crystal	symmetry	theory	result
WScO4	Cmmm, no. 65	r2SCAN+U	√⟨u_a²⟩ of Sc at 298 K 0.074 Å; RMS atomic displacement (Sc, b axis, 298 K) 0.064 Å; root mean square atomic displacement (Sc, ∥ c, 298 K) 0.061 Å; √⟨u_a²⟩ of W at 298 K 0.053 Å; RMS atomic displacement (W, b axis, 298 K) 0.058 Å; root mean square atomic displacement (W, ∥ c, 298 K) 0.054 Å
LiKTe	P4/nmm, no. 129	r2SCAN+rVV10	root mean square atomic displacement (K, ∥ c, 298 K) 0.154 Å; r.m.s. amplitude of thermal vibration of K transverse to the c-axis at T = 298 K 0.145 Å; root mean square atomic displacement (Li, ∥ c, 298 K) 0.151 Å; r.m.s. amplitude of thermal vibration of Li transverse to the c-axis at T = 298 K 0.149 Å; root mean square atomic displacement (Te, ∥ c, 298 K) 0.130 Å; r.m.s. amplitude of thermal vibration of Te transverse to the c-axis at T = 298 K 0.116 Å